[r2SCAN meta-GGA] orthorhombic Cu1 Ni1 Sc1 Y1 [Amm2, No. 38]: electrons per atom (filled shells, Y 4d) = 2.3, band centre from the Fermi level (filled shells, Y 4d) = -2.08 eV, electrons per atom (filled shells, Sc 3d) = 1.8, band centre from the Fermi level (filled shells, Sc 3d) = -1.71 eV, electrons per atom (filled shells, Ni 3d) = 8.9, band centre from the Fermi level (filled shells, Ni 3d) = -1.84 eV
[r2SCAN meta-GGA] monoclinic Fe1 Si3 Tm3 [C2/m, No. 12]: electrons per atom (filled shells, Tm 5d) = 2.2, band centre from the Fermi level (filled shells, Tm 5d) = -2.32 eV, electrons per atom (filled shells, Fe 3d) = 6.8, band centre from the Fermi level (filled shells, Fe 3d) = -2.27 eV, electrons per atom (filled shells, Si 3p) = 3.0, band centre from the Fermi level (filled shells, Si 3p) = -2.94 eV
[r2SCAN meta-GGA] monoclinic Cl1 Ge2 La3 S8 [C2/c, No. 15]: electrons per atom (filled shells, La 5d) = 1.6, electrons per atom (filled shells, La 4f) = 0.2, band centre from the valence band top (filled shells, La 4f) = -1.37 eV, electrons per atom (filled shells, Ge 4s) = 1.2, band centre from the valence band top (filled shells, Ge 4s) = -9.83 eV, electrons per atom (filled shells, Ge 4p) = 2.2
[r²SCAN+rVV10] C13H10NO2P [C2]: electrons per atom (filled shells, C 2p) = 2.8, band centre from the valence band top (filled shells, C 2p) = -4.03 eV, electrons per atom (filled shells, H 1s) = 0.7, band centre from the valence band top (filled shells, H 1s) = -5.19 eV, electrons per atom (filled shells, P 3p) = 1.7, band centre from the valence band top (filled shells, P 3p) = -5.39 eV
[r2SCAN meta-GGA] orthorhombic Ag1 S4 Sn1 Y1 [Imma, No. 74]: electrons per atom (filled shells, Ag 4d) = 9.8, band centre from the valence band top (filled shells, Ag 4d) = -2.83 eV, electrons per atom (filled shells, Y 4d) = 1.6, electrons per atom (filled shells, Sn 5s) = 1.2, band centre from the valence band top (filled shells, Sn 5s) = -8.04 eV, electrons per atom (filled shells, Sn 5p) = 1.9
[r²SCAN+rVV10] orthorhombic F2 Fe1 Se2 [Cmmm, No. 65]: electrons per atom (filled shells, Fe 3d) = 6.0, band centre from the Fermi level (filled shells, Fe 3d) = -3.60 eV, electrons per atom (filled shells, Se 4p) = 3.9, band centre from the Fermi level (filled shells, Se 4p) = -3.29 eV, electrons per atom (filled shells, F 2p) = 5.7, band centre from the Fermi level (filled shells, F 2p) = -5.74 eV
[r2SCAN meta-GGA] orthorhombic Au2 La3 Y1 [Pmc21, No. 26]: electrons per atom (filled shells, Au 5d) = 9.4, band centre from the Fermi level (filled shells, Au 5d) = -4.97 eV
[r²SCAN+U] monoclinic vanadyl selenite [P21/c, No. 14]: electrons per atom (filled shells, V 3d) = 3.0, band centre from the valence band top (filled shells, V 3d) = -3.23 eV, electrons per atom (filled shells, Se 4p) = 2.0, band centre from the valence band top (filled shells, Se 4p) = -6.00 eV, electrons per atom (filled shells, O 2p) = 4.7, band centre from the valence band top (filled shells, O 2p) = -3.87 eV
[r2SCAN meta-GGA] tetragonal Rh1 Ru3 Si4 Y2 [P-4m2, No. 115]: electrons per atom (filled shells, Si 3p) = 2.8, band centre from the Fermi level (filled shells, Si 3p) = -3.69 eV
[r2SCAN meta-GGA] rhombohedral Cu1 Ga3 Hf2 [R-3m, No. 166]: electrons per atom (filled shells, Ga 4p) = 2.4, band centre from the Fermi level (filled shells, Ga 4p) = -3.87 eV
[r²SCAN+rVV10] rhombohedral Au1 K2 Rb3 Sb2 [R-3m, No. 166]: electrons per atom (filled shells, Rb 4p) = 6.0, band centre from the valence band top (filled shells, Rb 4p) = -12.46 eV, electrons per atom (filled shells, K 3p) = 6.0, band centre from the valence band top (filled shells, K 3p) = -14.79 eV, electrons per atom (filled shells, Au 5d) = 9.8, band centre from the valence band top (filled shells, Au 5d) = -3.77 eV
[r2SCAN meta-GGA] tetragonal Cu1 Ga1 Si2 Sr1 [I-4m2, No. 119]: electrons per atom (filled shells, Cu 3d) = 9.7, band centre from the Fermi level (filled shells, Cu 3d) = -3.53 eV, electrons per atom (filled shells, Ga 4s) = 1.1, band centre from the Fermi level (filled shells, Ga 4s) = -7.47 eV, electrons per atom (filled shells, Ga 4p) = 2.3, band centre from the Fermi level (filled shells, Ga 4p) = -4.65 eV